{"compound": "orthorhombic GdSI", "space_group": "Pmmn, no. 59", "system": "at a temperature of 300 K", "method": "r2SCAN+rVV10", "median group velocity vg of the heat carriers in the direction of maximum thermal conductivity [km s⁻¹]": 1.2, "median lifetime of heat-carrying phonons along the direction of highest thermal conductivity [ps]": 8.0}
{"compound": "SrB5O7F3", "space_group": "Cmc21", "system": "at 300 K", "method": "r²SCAN", "median phonon group velocity (heat-carrying modes) [km s⁻¹]": 2.4}